Computed values

* V3InC2 [P6_3/mmc]: r2SCAN formation energy -0.51 eV/atom
* CuCoF5 [Immm]: r²SCAN+U formation energy -1.93 eV/atom
* Ni15Cu4Ge [P4/mmm]: r2SCAN formation energy 0.00 eV/atom
* Cu2BeGeSe4 [I-42m]: r2SCAN formation energy -0.43 eV/atom
* 2-manganese tetraphosphide: SCAN formation energy -0.34 eV/atom
* La2S3 [Pnma]: r2SCAN formation energy -2.52 eV/atom [measured: formation enthalpy -1184.1 kJ/mol (rhomb, 298 K)]
* C7H11NO3S [Cc]: r²SCAN+rVV10 formation energy -0.26 eV/atom
* Na2PtF6 [P42/mnm]: r2SCAN formation energy -2.30 eV/atom
* Li6CuF12 [R-3]: r2SCAN formation energy -2.27 eV/atom
* RbK2Nb3O9 [P3m1]: r2SCAN formation energy -2.80 eV/atom
* CsAlS2 [C2/c]: r2SCAN formation energy -1.56 eV/atom
* ZrTi5 [C2/c]: r2SCAN formation energy 0.03 eV/atom
* MnCu5Au4 [C2/m]: r2SCAN formation energy -0.08 eV/atom
* Zr0.5Hf0.5C [Fm-3m], random solid solution: r2SCAN formation energy -1.04 eV/atom
* tetradymite-type Sb2Te2Se [R-3m]: SCAN formation energy -0.16 eV/atom
* Ga4Al5 [Cmmm]: r2SCAN formation energy 0.07 eV/atom